DFT results

Q: What does DFT-r2SCAN give for Nb3Si(PO4)6 (R3, rhombohedral) (remark: has imaginary modes; may be too low, without LO-TO splitting)?
A: The highest phonon frequency is 1312 cm-1.